| compound | symmetry | case | functional | remark | result |
|---|---|---|---|---|---|
| melt-quenched amorphous La0.3B0.27Si0.23Al0.2O1.615 | - | - | r2SCAN+rVV10 | a learned potential made the glass | density 4.020 g/cm³; Young's modulus 80.2 GPa; mean coordination of the cations 4.97; mean bond length 2.040 Å; formation energy -3.21 eV/atom |
| ordered Mg0.5Hg0.25Zn0.25Se | I-42m | Al atom occupying a Mg lattice site (Al_Mg), under the most favorable growth conditions for the defect | r2SCAN+rVV10 with HSE06 band edges | - | formation energy with Fermi level in mid gap -0.21 eV |
| cubic antiperovskite Ca3GeO | Pm-3m | interstitial H, in the growth that favours it most | r2SCAN with HSE06 band edges | - | formation energy with Fermi level in mid gap 1.28 eV |
| ordered Mg0.75Cd0.25Te | P-43m | antisite Te on the Cd sublattice (Te_Cd) | r2SCAN+rVV10 with HSE06 band edges | - | emission width at 300 K (electron capture at charge +1) 0.40 eV |